DFT results

r²SCAN with HSE06 band edges run on Ga8As7P (F-43m), As antisite on the P site (As_{P}), defect formation energy minimized over growth conditions finished: defect formation enthalpy with the Fermi energy at midgap = -0.09 eV
r²SCAN with HSE06 band edges run on Be2Si2As3P (C2), P vacancy, in the growth that favours it most finished: defect formation enthalpy with the Fermi energy at midgap = 2.49 eV
r²SCAN with HSE06 band edges run on Zr2N2Se (P63/mmc), Zr vacancy (V_{Zr}), defect formation energy minimized over growth conditions finished: defect formation enthalpy with the Fermi energy at midgap = 6.13 eV
r²SCAN+rVV10 with HSE06 band edges run on Mg2BrCl3 (R-3m), Mg vacancy (V_{Mg}), under growth conditions most conducive to the defect, on the 3a site at (0, 0, 0) finished: defect formation enthalpy with the Fermi energy at midgap = 1.78 eV
r²SCAN with HSE06 band edges run on fergusonite LaNbO4, H interstitial (H_{i}), defect formation energy minimized over growth conditions finished: defect formation enthalpy with the Fermi energy at midgap = 0.47 eV
r²SCAN with HSE06 band edges run on BeGeP2 (I-42d), P vacancy (V_{P}), defect formation energy minimized over growth conditions finished: defect formation enthalpy with the Fermi energy at midgap = 2.14 eV
r²SCAN with HSE06 band edges run on CdZn3Se4 (P-43m), substitutional Cr on the Zn site (Cr_{Zn}), defect formation energy minimized over growth conditions finished: defect formation enthalpy with the Fermi energy at midgap = 0.74 eV
r²SCAN with HSE06 band edges run on CuScS2 (P3m1), substitutional Mg on the Sc site (Mg_{Sc}), defect formation energy minimized over growth conditions finished: defect formation enthalpy with the Fermi energy at midgap = -0.08 eV